First-principles data

r²SCAN gives SrAl2Si2O8 (space group C2/c) a calculated minimum vertical gap between the valence and conduction bands of 5.43 eV.
r2SCAN+rVV10 predicts that BKSe3Tl2 (space group P21/m) has a calculated minimum vertical gap between the valence and conduction bands of 1.27 eV and a calculated band gap with SOC of 1.05 eV.
HSE06 gives F6NiTl2 (space group P42/mmc) a calculated minimum vertical gap between the valence and conduction bands of 3.42 eV, a ρ_calc of 6.51 g cm⁻³ and an energy relative to the most stable decomposition products of 59 meV per atom.
HSE06+D3 predicts that B6ClK3O10 (space group R3m) has a calculated minimum vertical gap between the valence and conduction bands of 7.02 eV.
r²SCAN predicts that AgOSbSe (space group P4/nmm) has a calculated minimum vertical gap between the valence and conduction bands of 0.91 eV and a calculated band gap with SOC of 0.31 eV.
HSE06 predicts that BaClO3V (space group Pnma) has a calculated minimum vertical gap between the valence and conduction bands of 3.67 eV and a calculated band gap with SOC of 3.62 eV.
HSE06 predicts that CoI5Rb2 (space group I4mm) has a calculated minimum vertical gap between the valence and conduction bands of 0.18 eV.
r²SCAN predicts that ErK3Nd2O6 (space group C2/m) (remark: 4f levels left out) has a calculated minimum vertical gap between the valence and conduction bands of 4.30 eV.
r2SCAN+D4 gives I2NbS (space group C2) a calculated minimum vertical gap between the valence and conduction bands of 0.80 eV.
HSE06 gives Br6CsNaPu (space group P-31c) a calculated minimum vertical gap between the valence and conduction bands of 2.34 eV.
HSE06 predicts that BiS4ScTl2 (space group P2/m) has a calculated minimum vertical gap between the valence and conduction bands of 1.68 eV, a calculated band gap with SOC of 0.69 eV and a calculated SOC-corrected minimum direct gap of 1.16 eV.
HSE06 gives CrIKO6 (space group P21/c) a calculated minimum vertical gap between the valence and conduction bands of 4.16 eV, a calculated band gap with SOC of 4.13 eV and a calculated SOC-corrected minimum direct gap of 4.14 eV.
HSE06 gives Br6GaIn2Np (space group R3) a calculated minimum vertical gap between the valence and conduction bands of 3.35 eV.
HSE06 gives I4NaO12Y (space group Cc) a calculated minimum vertical gap between the valence and conduction bands of 4.64 eV, a calculated band gap with SOC of 4.56 eV and a calculated SOC-corrected minimum direct gap of 4.59 eV.
HSE06 gives C18H17IO3 (space group P21) a calculated minimum vertical gap between the valence and conduction bands of 2.76 eV, a calculated band gap with SOC of 2.72 eV and a calculated SOC-corrected minimum direct gap of 2.75 eV.
HSE06 predicts that NiS4V2 (space group Fd-3m) has a calculated minimum vertical gap between the valence and conduction bands of 0.74 eV.
HSE06 predicts that K3Ni2O6Sb (space group C2/m) has a calculated minimum vertical gap between the valence and conduction bands of 4.28 eV and a calculated band gap with SOC of 4.23 eV.
HSE06 gives As2Ca3P (space group P-62m) a calculated minimum vertical gap between the valence and conduction bands of 1.65 eV.
HSE06 gives CrVF6 (space group R-3) a calculated minimum vertical gap between the valence and conduction bands of 3.74 eV.
HSE06 gives LaNaSTe (space group R-3m) a calculated minimum vertical gap between the valence and conduction bands of 3.54 eV, a calculated band gap with SOC of 2.90 eV and a calculated SOC-corrected minimum direct gap of 3.36 eV.
HSE06 gives Rb2LiBO3 (space group C2) a calculated minimum vertical gap between the valence and conduction bands of 5.24 eV and a calculated band gap with SOC of 5.24 eV.
r2SCANh gives InTh3N5 (space group P4/ncc) a calculated minimum vertical gap between the valence and conduction bands of 3.28 eV, a calculated band gap with SOC of 3.19 eV, a ρ_calc of 9.91 g cm⁻³ and an energy relative to the most stable decomposition products of 96 meV per atom.
HSE06 gives O4Rb2U (space group I4/mmm) a calculated minimum vertical gap between the valence and conduction bands of 3.96 eV, a calculated band gap with SOC of 3.11 eV and a calculated SOC-corrected minimum direct gap of 3.57 eV.
HSE06 predicts that Br2S2 (space group Aea2) has a calculated minimum vertical gap between the valence and conduction bands of 3.08 eV and a calculated band gap with SOC of 2.83 eV.
HSE06 gives In2STe (space group P3m1) a calculated minimum vertical gap between the valence and conduction bands of 2.03 eV and a calculated band gap with SOC of 1.13 eV.
HSE06 predicts that C7H8N2O2 (space group P-1) has a calculated minimum vertical gap between the valence and conduction bands of 3.70 eV and a calculated band gap with SOC of 3.33 eV.
HSE06 predicts that HfO6Rb2Sb2 (space group C2/m) has a calculated minimum vertical gap between the valence and conduction bands of 4.58 eV, a calculated band gap with SOC of 4.11 eV and a calculated SOC-corrected minimum direct gap of 4.52 eV.
HSE06 predicts that O2PtZn (space group P-4m2) has a calculated minimum vertical gap between the valence and conduction bands of 1.77 eV, a ρ_calc of 9.83 g cm⁻³ and an energy relative to the most stable decomposition products of 44 meV per atom.
HSE06 gives Mg2MnSe3 (space group Imm2) a calculated minimum vertical gap between the valence and conduction bands of 3.40 eV.
HSE06 gives AgIn2LiS4 (space group I-4) a calculated minimum vertical gap between the valence and conduction bands of 2.37 eV and a calculated band gap with SOC of 2.35 eV.
HSE06 gives F10RbY3 (space group Fm-3m) a calculated minimum vertical gap between the valence and conduction bands of 9.30 eV.
r²SCAN gives CdNb2O6 (space group Pbcn) a calculated minimum vertical gap between the valence and conduction bands of 4.12 eV.